Computed values

With r2SCAN+rVV10, we obtain for P63/mmc Mg(0001) on C2/c V2Se9(110) a shortest interatomic distance across the interface of 2.52 Å and an interface dipole barrier of -0.96 eV.

Calculations on Tm replacing In (Tm_In) in Cu₂In₂Se₃S in C2 (growth conditions giving the lowest defect formation energy) with r2SCAN with HSE06 band edges yield a ΔEf(q = 0) with the Fermi energy at the VBM of 1.23 eV.

Calculations on Al₅P₂As₂Bi in R3m (-1.5% biaxial strain parallel to (0001), zero out-of-plane strain) with PET-OMAD-S (machine-learned potential) yield a lowest optical-branch frequency at the BZ center (negative for an imaginary mode) of 34.52 cm-1.

Calculations on the tungsten germanide W₃Ge₄ in I4/mmm with GGA-PBEsol yield a formation enthalpy of -0.02 eV atom⁻¹.

With r²SCAN, we obtain for Y₄Mg₃Ni₂ intermetallic in P2/m an unscreened Drude plasma energy of 2.96 eV, a smallest eigenvalue of the unscreened plasma frequency tensor of 2.05 eV, an energy of the lowest plasmon mode of 12.20 eV, a −ε′/ε″ (633 nm) of 0.30, a solar absorptance αs (opaque) of 40 % and a daylight transmission at 10 nm thickness of 32 %.

With r²SCAN, we obtain for Ag3Ga6Al in P-3m1 a CIE 1976 lightness of 92, a colour parameter a* of 1, a CIELAB b* of -1 and a CIE 1976 a,b chroma of 1.

Calculations on a Li interstitial defect (Liᵢ) in alumina in Pna2₁ (growth conditions giving the lowest defect formation energy) with r2SCAN with HSE06 band edges yield a formation energy for EF in the middle of the band gap of 0.54 eV.

Calculations on W₂IrRu intermetallic in I4/mmm with MACE-MPA-0 (machine-learned potential) yield an incompressibility of 313 GPa.

With LDA, we obtain for Ru3As2 in P-3m1 (on the lattice of Ru3P2) a calculated bandgap energy of 0.00 eV.

With r²SCAN, we obtain for the scandium nickel germanide Sc₂NiGe₂ in C2/m a nearest-neighbour Ni–Ge distance of 2.32 Å and a nearest-neighbour Sc–Ge distance of 2.76 Å.

Calculations on the scandium nickel germanide ScNi₄Ge₂ in P4₂/mnm with r²SCAN yield a shear modulus G of 60.4 GPa, an E-modulus of 162 GPa, a Poisson's ratio (μ) of 0.34, a D_calc of 7.64 g/cm3, a hydrostatic bulk modulus of 164 GPa and a universal elastic anisotropy index of 0.88.

With r²SCAN, we obtain for the strontium iridium oxide Sr₂Ir₃O₉ in I23 a shear modulus G of 61.1 GPa, an E-modulus of 153 GPa, a Poisson's ratio (μ) of 0.25, a D_calc of 7.72 g/cm3, a hydrostatic bulk modulus of 102 GPa and a universal elastic anisotropy index of 0.88.

With r2SCAN+rVV10, we obtain for hafnium silicate (101) (zircon type) with a zinc(0001) overlayer (remark: this method failed a lab check: a work of adhesion's change between two substrates) a work of separation W_sep of 0.88 J/m^2 and a W_adh (upper limit 2 × metal surface energy) of 0.88 J/m^2.

With SCAN+rVV10, we obtain for Fe₄As₃PSe₄ in P1̄ (P1̄-type order, 50% pairs of dissimilar atoms) (remark: doubtful: it includes the strain energy of another functional's geometry) an energy relative to the P1 ordering with 50% unlike pairs of -1.521 meV per atom.

With r²SCAN, we obtain for InGa4AlP6 in P3m1 a lowest optical-branch frequency at the BZ center (negative for an imaginary mode) of 46.03 cm-1, a mean high-frequency relative permittivity of 9.069 and a mean long-wavelength refractive index of 3.011.

Calculations on C₁₈H₂₀N₄O₄ in P1 with r2SCAN+rVV10 yield an E(VB) − E(VB−1) of 0.85 eV.

With r²SCAN, we obtain for the scandium zirconium copper silicide Sc₂ZrCu₄Si₄ in Immm a stiffness coefficient c11 of 256 GPa, a stiffness coefficient c12 of 88.2 GPa, a stiffness coefficient c13 of 67.3 GPa, a stiffness coefficient c22 of 250 GPa, a stiffness coefficient c23 of 78.6 GPa and a stiffness coefficient c33 of 272 GPa.

With HSE06 with spin–orbit coupling, we obtain for electrons in K4OBr2 in I4/mmm a maximum PF/τ at room temperature of 2.7 ×10¹⁰ W/(m K² s), a maximum PF/τ at 600 K of 7.3 ×10¹⁰ W/(m K² s) and a maximum PF/τ at 900 K of 13 ×10¹⁰ W/(m K² s).

When unstrained LiNbO3 (trigonal, R3c) is measured, the band gap is 4.2 eV (single crystal). Calculations on ilmenite-type LiNbO3 in R-3 (+2.25% uniaxial strain along [1-100]) with vdW-DF-cx yield a calculated bandgap energy of 3.90 eV.

Calculations on the silver manganese chloride AgMn₂Cl₆ in P3̄1m with r2SCAN+U yield a volume-specific absorption cross-section σ_abs/V of a small sphere in H₂O (400–700 nm) of 3.5 μm²/μm³ and a volume-specific absorption cross-section σ_abs/V of a small sphere in H₂O (700–1350 nm) of 13 μm²/μm³.

Calculations on MnAu₄Zn intermetallic in C2/m with r²SCAN yield a max. atomic-sphere spin moment ms of 4.15 μB.

With r²SCAN, we obtain for Mg₆GaSn₅ intermetallic in P2/m a shear modulus G of 11.0 GPa, an E-modulus of 30.9 GPa, a Poisson's ratio (μ) of 0.40, a D_calc of 4.94 g/cm3, a hydrostatic bulk modulus of 51.2 GPa and a universal elastic anisotropy index of 2.3.

With LDA, we obtain for ZrPtIn intermetallic in P6₃/mmc (remark: doubtful: it includes the strain energy of another functional's geometry) a formation enthalpy of -0.78 eV atom⁻¹.

With r²SCAN, we obtain for Fe2MnGa in Immm a stiffness coefficient c44 of 32.6 GPa and a stiffness coefficient c55 of 82.1 GPa.